With PBEsol, we obtain for Hf₃ZnP (space group Cmcm, no. 63) a unit-cell volume of 371.1 Å³ and a number of formula units Z of 4.

Calculations on Cs₂AgF₄ (space group Cmce, no. 64) with PBE+D3 yield a unit-cell volume (Z = 4) of 610.4 Å³.